Calculated properties

## Sc29S35 in No. 148
r2SCAN results
cell volume (hexagonal axes): 3748 Å³
number of atoms in the cell: 192
volume per atom: 19.52 Å³

## Mg13Se7S6 in No. 148
PBEsol results
unit-cell volume (hexagonal axes, 78 atoms): 1475 Å³